DFT results

Within r2SCAN+U, Ba5SrLa2Fe4O15 (space group Cc) is found to have a shortest Fe–O bond length of 1.84 Å, a shortest La–O bond length of 2.38 Å, a shortest Sr–O bond length of 2.44 Å and a shortest Ba–O bond length of 2.57 Å. Within r2SCAN meta-GGA, Cu2GeO3 (space group Imm2, #44) is found to have a shortest Ge–O bond length of 1.75 Å and a shortest Cu–O bond length of 1.94 Å. half-Heusler HfIrSb (space group F-43m, #216) was studied in r2SCAN meta-GGA, where its shortest Hf–Ir bond length equals 2.73 Å and its shortest Ir–Sb bond length equals 2.73 Å. Tl2NpCl6 (space group P21/c) was studied in r2SCAN+U, where its shortest Np–Cl bond length equals 2.61 Å and its shortest Tl–Cl bond length equals 3.23 Å. VMoGaC (space group P-3m1, #164) was studied in r2SCAN meta-GGA, where its shortest V–C bond length equals 2.03 Å, its shortest Mo–C bond length equals 2.11 Å and its shortest V–Ga bond length equals 2.69 Å. Within r2SCAN+U+rVV10, RbLiCoCl4 (space group P2_1/m, #11) is found to have a shortest Co–Cl bond length of 2.25 Å, a shortest Li–Cl bond length of 2.33 Å and a shortest Rb–Cl bond length of 3.20 Å. CsAg2Hg2F7 (space group I4/mmm, #139) was studied in r2SCAN meta-GGA, where its shortest Hg–F bond length equals 2.23 Å, its shortest Ag–F bond length equals 2.37 Å and its shortest Cs–F bond length equals 3.27 Å. Within r2SCAN meta-GGA, TiSn2 (space group I4/mcm) is found to have a shortest Ti–Sn bond length of 2.89 Å. Within r2SCAN meta-GGA, ordered Hf2.5Ti2.5Sn3 (space group Amm2, #38) is found to have a shortest Ti–Ti bond length of 2.75 Å, a shortest Ti–Sn bond length of 2.79 Å and a shortest Hf–Sn bond length of 2.86 Å. AgInSn3 (space group C2/m, #12) was studied in r2SCAN meta-GGA, where its shortest Ag–Sn bond length equals 2.95 Å and its shortest Ag–In bond length equals 2.98 Å. Within r2SCAN+rVV10, Na2TlSbCl6 (space group R3, #146) is found to have a shortest Sb–Cl bond length of 2.60 Å, a shortest Na–Cl bond length of 2.71 Å and a shortest Tl–Cl bond length of 3.12 Å. Y5As4Te (space group Immm, #71) was studied in r2SCAN+rVV10, where its shortest Y–As bond length equals 2.82 Å and its shortest Y–Te bond length equals 2.94 Å. Ca3In4Sn (space group Cmcm, #63) was studied in r2SCAN meta-GGA, where its shortest In–In bond length equals 2.88 Å, its shortest In–Sn bond length equals 2.90 Å, its shortest Ca–Sn bond length equals 3.28 Å and its shortest Ca–In bond length equals 3.39 Å. Within r2SCAN+rVV10, Tl3Nd2NpS6 (space group C2/m, #12) is found to have a shortest Np–S bond length of 2.81 Å, a shortest Nd–S bond length of 2.84 Å and a shortest Tl–S bond length of 3.23 Å.